{"compound": "Ca2Sn3Al", "space_group": "Cm", "system": "on the lattice of Ca2Ga3Al", "method": "DFT (r2SCAN)", "frequency of the lowest Γ-point optical mode (negative values denote imaginary frequencies) [cm^-1]": 67.91}
{"compound": "magnesium potassium phosphate", "space_group": "P2_1/c, #14", "method": "DFT (r2SCAN)", "frequency of the lowest Γ-point optical mode (negative values denote imaginary frequencies) [cm^-1]": 43.47, "mean electronic dielectric constant ε_∞": 2.268, "direction-averaged n(0)": 1.506}
{"compound": "calcium rhodium thallium silicide CaRh2TlSi", "space_group": "I4mm, #107", "system": "P = 5 GPa", "method": "SevenNet-0 (machine-learned potential)", "frequency of the lowest Γ-point optical mode (negative values denote imaginary frequencies) [cm^-1]": 80.15}
{"compound": "Si2GeSn", "space_group": "Cm, #8", "system": "under uniaxial strain of -1.5% in the [010] direction", "method": "GFN1-xTB (tight binding)", "frequency of the lowest Γ-point optical mode (negative values denote imaginary frequencies) [cm^-1]": -27.03}
{"compound": "Ba-La-Zn compound BaLaZn4", "space_group": "P6/mmm, #191", "method": "HSE12s", "frequency of the lowest Γ-point optical mode (negative values denote imaginary frequencies) [cm^-1]": 41.00}
{"compound": "rhombohedral tetraaluminium tricarbide", "space_group": "R-3m, #166", "system": "under uniaxial strain of -1.2% in the [11-20] direction", "method": "DFT-PBEsol", "frequency of the lowest Γ-point optical mode (negative values denote imaginary frequencies) [cm^-1]": 166.2, "average κ_L at room temperature [W/m-K]": 26.28, "in-plane (⊥ c) lattice thermal conductivity at room temperature [W/m-K]": 27.49, "c-axis phonon thermal conductivity κ_ph at room temperature [W/m-K]": 23.87, "mean phonon thermal conductivity κ_ph at room temperature, excluding phonon-isotope scattering [W/m-K]": 26.33}
{"compound": "La2MnCoSi6", "space_group": "Amm2", "system": "-0.75% biaxial strain in the (001) plane", "method": "DFT-PBEsol", "frequency of the lowest Γ-point optical mode (negative values denote imaginary frequencies) [cm^-1]": 108.9}
{"compound": "scandium aluminum gallium nitride Sc2AlGaN4", "space_group": "R3m, #160", "method": "r2SCAN+D3(BJ)", "frequency of the lowest Γ-point optical mode (negative values denote imaginary frequencies) [cm^-1]": 121.5, "mean electronic dielectric constant ε_∞": 7.836, "direction-averaged n(0)": 2.799}
{"compound": "Au3PSSe3", "space_group": "Cm", "method": "PET-OMat-S (machine-learned potential)", "frequency of the lowest Γ-point optical mode (negative values denote imaginary frequencies) [cm^-1]": 31.63}
{"compound": "KCdSbCl6", "space_group": "P312", "system": "-1% biaxial strain in the (0001) plane", "method": "DFT-PBEsol", "frequency of the lowest Γ-point optical mode (negative values denote imaginary frequencies) [cm^-1]": 31.12, "mean electronic dielectric constant ε_∞": 3.276, "direction-averaged n(0)": 1.810, "refractive index difference n_e − n_o": -0.187}
{"compound": "Sn2Ge5Si", "space_group": "P3m1, #156", "method": "DFT (r2SCAN)", "frequency of the lowest Γ-point optical mode (negative values denote imaginary frequencies) [cm^-1]": 44.02}
{"compound": "InAl5As4Bi2", "space_group": "P3m1", "method": "DFT-PBEsol", "frequency of the lowest Γ-point optical mode (negative values denote imaginary frequencies) [cm^-1]": 12.75}
{"compound": "indium aluminum nitride InAl2N3", "space_group": "Imm2, #44", "system": "+2.4% biaxial strain parallel to (001)", "method": "DFT-PBEsol", "frequency of the lowest Γ-point optical mode (negative values denote imaginary frequencies) [cm^-1]": 172.3, "average κ_L at room temperature [W/m-K]": 70.21, "mean phonon thermal conductivity κ_ph at room temperature, excluding phonon-isotope scattering [W/m-K]": 70.50}
{"compound": "CdBe3S3Se", "space_group": "Pmm2", "system": "-3% uniaxial strain along [100]", "method": "DFT-PBEsol", "frequency of the lowest Γ-point optical mode (negative values denote imaginary frequencies) [cm^-1]": 65.66}
{"compound": "Ti-Zn compound Ti3Zn", "space_group": "Pm-3n, #223", "method": "PET-OMAD-S (machine-learned potential)", "frequency of the lowest Γ-point optical mode (negative values denote imaginary frequencies) [cm^-1]": 143.0}
{"compound": "Al3PSb2", "space_group": "I-4m2", "system": "+1% biaxial strain in the (110) plane", "method": "DFT-PBEsol", "frequency of the lowest Γ-point optical mode (negative values denote imaginary frequencies) [cm^-1]": 58.49, "average κ_L at room temperature [W/m-K]": 22.62, "in-plane (⊥ c) lattice thermal conductivity at room temperature [W/m-K]": 25.26, "mean phonon thermal conductivity κ_ph at room temperature, excluding phonon-isotope scattering [W/m-K]": 22.96}